DFT results

We ran HSE06 hybrid DFT on LiLaO(O2) in P21/c and found that its calculated least direct gap is 4.86 eV and its calculated band gap with spin-orbit coupling is 4.79 eV.

We ran HSE06 hybrid DFT on C10H10Cl2N6O in P-1 and found that its calculated least direct gap is 4.49 eV and its calculated band gap with spin-orbit coupling is 4.46 eV.

We ran HSE06+BSE on C3H9ClSi in P21/m and found that its binding energy of the lowest direct exciton is 1.515 eV, its energy of the lowest bright exciton is 6.139 eV and its refractive index at 589 nm with excitons is 1.647.

When a silicon-on-antimony substitution (Si_{Sb}) in K2AgSbS4 in Pnn2 (in the growth limit that most favours this defect) is calculated with r²SCAN+rVV10 with HSE06 band edges (remark: further charges may be stable), the formation energy with Fermi level in mid gap is 0.17 eV.

When C16H32CoN2O16P4 in P-1 is calculated with HSE06 hybrid DFT, the calculated least direct gap is 4.91 eV.

In the lab, MoB2 (phase not stated) shows a Debye temperature of 534 K (calorimetric, low-temperature heat capacity). We ran r2SCAN meta-GGA on molybdenum diboride (MoB2) in P63/mmc (remark: metallic, and in good metals electrons carry most of the heat) and found that its bulk over shear modulus is 1.32, its longitudinal sound speed is 9.37 km/s, its transverse sound speed is 5.75 km/s, its mean sound speed is 6.35 km/s, its Debye temperature is 904 K and its minimum lattice thermal conductivity is 2.7 W/(m K).

We ran r2SCAN meta-GGA on La2Fe2Al intermetallic in P4/mbm and found that its electrons per atom (filled shells, La 5d) is 2.5, its band centre from the Fermi level (filled shells, La 5d) is -1.93 eV, its electrons per atom (filled shells, La 4f) is 0.2, its band centre from the Fermi level (filled shells, La 4f) is -1.20 eV, its electrons per atom (filled shells, Fe 3d) is 6.7 and its band centre from the Fermi level (filled shells, Fe 3d) is -2.36 eV.

When ordered Hf0.25Ti0.75O2 in P-1 is calculated with r2SCAN meta-GGA, the energy above hull is 50 meV/atom, the cohesive energy is 6.99 eV/atom, the density is 6.09 g/cm³ and the formation energy with spin-orbit coupling is -3.394 eV/atom.

We ran r²SCAN+U on RbCoOs2O8 in C2/m and found that its electrons per atom (filled shells, O 2p) is 4.8 and its band centre from the Fermi level (filled shells, O 2p) is -5.22 eV.

We ran r2SCAN meta-GGA on Hg2P3Br in Pbcn and found that its nearest neighbours (P–P) is 2.20 Å, its nearest neighbours (Hg–P) is 2.45 Å and its nearest neighbours (Hg–Br) is 3.21 Å.

We ran HSE06 hybrid DFT on HfNbZn2 in Fm-3m and found that its lowest optical phonon at the zone centre (negative if imaginary) is 142.0 cm⁻¹.

When strontium calcium vanadium oxide (SrCaV2O6) in Pmc21 is calculated with r²SCAN+U, the elastic constant (C11) is 255 GPa, the elastic constant (C12) is 122 GPa, the elastic constant (C13) is 134 GPa, the elastic constant (C22) is 312 GPa, the elastic constant (C23) is 107 GPa and the elastic constant (C33) is 312 GPa.

When amorphous 49.3In2O3–34.3SnO2–16.4ZrO2 (mol%) is calculated with r²SCAN+rVV10 (remark: a learned potential made the glass), the density is 6.67 g/cm³.

When magnesium zirconium oxide (MgZr2O5) in Cmcm is calculated with r2SCAN meta-GGA, the highest zone-centre vibration of the computed cell is 727.5 cm⁻¹.

When dissakisite-(La) (CaLaMgAl2Si3O12(OH)) is calculated with r2SCAN meta-GGA, the bulk over shear modulus is 1.68, the longitudinal sound speed is 7.85 km/s, the transverse sound speed is 4.53 km/s, the mean sound speed is 5.03 km/s, the Debye temperature is 682 K and the minimum lattice thermal conductivity is 2.0 W/(m K).

We ran HISS on KHCl2 in R-3m and found that its calculated smallest direct gap is 7.176 eV, its shear modulus (Hill average) is 2.37 GPa, its Young's modulus (Hill average) is 6.66 GPa, its elastic constant C11 is 14.17 GPa, its elastic constant C12 is 8.63 GPa and its elastic constant C13 is 10.30 GPa.

When Pb(111) on top of rhombohedral trifluoride-structured AlF3(01−12) is calculated with r²SCAN+rVV10 (remark: this method failed a lab check: a work of adhesion's change between two substrates), the work of separation is 0.23 J/m², the work of adhesion (at most twice the metal's surface energy) is 0.23 J/m² and the contact angle is 120 degrees.

When Cu4SiGeS6 in Cm is calculated with r2SCAN meta-GGA, the lowest optical phonon at the zone centre (negative if imaginary) is 67.52 cm⁻¹.

When SiH in P-3m1 is calculated with HSE06 hybrid DFT, the calculated band gap is 2.74 eV.

When CaLaNi2Pt6B2 in Cmmm is calculated with r2SCAN meta-GGA, the mean Bader basin volume (Ca) is 12.1 Å³, the mean Bader basin volume (La) is 20.8 Å³, the mean Bader basin volume (Ni) is 12.6 Å³, the mean Bader basin volume (Pt) is 19.2 Å³ and the mean Bader basin volume (B) is 6.4 Å³.

When yttrium iron cobalt silicide (YFeCoSi2) in I-4m2 is calculated with r2SCAN meta-GGA, the shear modulus is 104 GPa, the Young's modulus is 243 GPa, the Poisson ratio is 0.17, the density is 5.88 g/cm³, the hydrostatic bulk modulus is 122 GPa and the universal anisotropy index is 0.07.

We ran r²SCAN+rVV10 on C4H9NO in P21/c and found that its energy of formation is -0.35 eV/atom.

When ordered ZnTe0.5S0.5 in I-42d (temperature: 300) is calculated with derived from AMSET without the carriers' screening of phonons (r²SCAN's bands fitted to HSE06's, with spin-orbit coupling), and from the phonons' Boltzmann equation (r²SCAN+rVV10), the peak figure of merit with electrons at 600 K for the lattice scaled from 300 K is 0.045.

When LaAl11 intermetallic in I41/amd is calculated with r2SCAN meta-GGA, the plasma frequency is 5.25 eV, the rms Fermi velocity is 6.54 ×10⁵ m/s, the resistivity times mean free path is 13.0 ×10⁻¹⁶ Ω m², the lowest plasma frequency is 4.95 eV, the highest plasma frequency is 5.79 eV and the resistivity times mean free path along best axis is 10.9 ×10⁻¹⁶ Ω m².